| Crystal | Symmetry | Theory | Result |
|---|---|---|---|
| Cr₂CoMgBa₂F₁₄ | C2/c | Boltzmann equation in r2SCAN+U | κ_C/(κ_P + κ_C) at T = 300 K (r2SCAN+U phonon BTE) 54.28 %; mean relative phonon linewidth at 300 K (r2SCAN+U) 7.1 % |
| iron(II) dithionate | P-1 | Boltzmann equation in r2SCAN+U | κ_C/(κ_P + κ_C) at T = 300 K (r2SCAN+U phonon BTE) 15.05 %; mean phonon Γ/ω at 300 K (r2SCAN+U BTE) 3.85 % |
| YMoO3 | Pnma | Boltzmann equation in r2SCAN+U+rVV10 | κ_C/(κ_P + κ_C) at T = 300 K (r2SCAN+U phonon BTE) 27.00 %; mean phonon Γ/ω at 300 K (r2SCAN+U BTE) 5.20 % |
| manganese titanate-II | - | Boltzmann equation in r2SCAN+U | κ_C/(κ_P + κ_C) at T = 300 K (r2SCAN+U phonon BTE) 7.31 %; mean phonon Γ/ω at 300 K (r2SCAN+U BTE) 2.30 % |
| MgMo2O4 | Fd-3m | Boltzmann equation in r2SCAN+U | κ_C/(κ_P + κ_C) at T = 300 K (r2SCAN+U phonon BTE) 1.63 %; mean phonon Γ/ω at 300 K (r2SCAN+U BTE) 0.50 % |
| Ta₄Cu₂O₁₁ | P2/c | Boltzmann equation in r2SCAN+U | κ_C/(κ_P + κ_C) at T = 300 K (r2SCAN+U phonon BTE) 47.52 %; mean relative phonon linewidth at 300 K (r2SCAN+U) 4.5 %; average lattice thermal conductivity at 300 K (r2SCAN+U) 1.57 W/(m·K) |